Simulation summary

ordered CeSn0.5Si0.5O4 (I-4m2) was studied in PBE, where its volume of the unit cell equals 343.0 Å³ and its number of atoms in the cell equals 24.

Within r²SCAN, Pb3Sn2SeTe4 (R-3m) is found to have a unit cell volume (hexagonal axes, Z = 3) of 982.2 Å³ and a volume per atom of 32.74 Å³.

Within PBEsol, ordered CuCl0.5I0.5 (P3m1) is found to have a volume of the unit cell of 89.95 Å³ and a number of atoms in the cell of 4.

Within PET-OMat-S (machine-learned potential), GdCoGe3 (Cmmm) is found to have a conventional cell volume (20 atoms) of 371.6 Å³ and a volume per atom of 18.58 Å³.

Cu2ZrIn (P6_3/mmc) was studied in r²SCAN, where its cell volume V equals 133.5 Å³ and its number of formula units Z equals 2.

SiZr2NbO8 (P-4m2) was studied in MACE-MPA-0 (machine-learned potential), where its volume of the conventional unit cell equals 131.4 Å³ and its number of formula units Z equals 1.

LiSr2NiN2 (P42/mnm) was studied in r²SCAN, where its volume of the unit cell (Z = 2) equals 210.1 Å³.

Within r²SCAN, Hf2Ti2N (Cmmm) is found to have a volume of the conventional unit cell (10 atoms) of 165.7 Å³ and a volume per atom of 16.57 Å³.